DFT results

Calculations on CoFe in Cmmm with PBEsol yield a cell volume V of 43.54 Å³, a number of atoms in the cell of 4 and a volume per atom of 10.88 Å³. Calculations on Pd4Ga3Si in R3, No. 146 with r2SCAN+rVV10 yield a cell volume V (hexagonal axes, 24 atoms) of 345.6 Å³. With SevenNet-0 (machine-learned potential), we obtain for ordered Ba0.5Sr0.5F2 in P4/nmm, No. 129 a cell volume V (12 atoms) of 225.4 Å³. With r2SCAN, we obtain for BaY3Ir in P21/m, No. 11 a cell volume V (Z = 2) of 330.6 Å³ and a volume per atom of 33.06 Å³. With r2SCAN+rVV10, we obtain for Sc3Se5 in P-1, No. 2 a cell volume V of 1572 Å³ and a number of atoms in the cell of 64. Calculations on Li2RaGeTe4 in I-42m, No. 121 with PBEsol yield a cell volume V of 512.3 Å³, a number of formula units Z of 2 and a volume per atom of 32.02 Å³. Calculations on Li3SbS4 in I4/mmm, No. 139 with SevenNet-l3i5 (machine-learned potential) yield a cell volume V (Z = 2) of 287.3 Å³. With r2SCAN, we obtain for zincblende CdO a cell volume V of 132.2 Å³ and a number of atoms in the cell of 8.